Calculated properties

## Na2NbPN4 [No. 82]
r2SCAN shifted to the HSE06 gap results
onset of direct absorption at 1 per μm: 4.01 eV
calculated onset above band gap: 0.41 eV
onset of direct absorption at 10 per μm: 4.11 eV
direct absorption at 589 nm: 0.00 per μm
efficiency of an ideal solar cell 0.5 μm thick by direct absorption: 0.0 %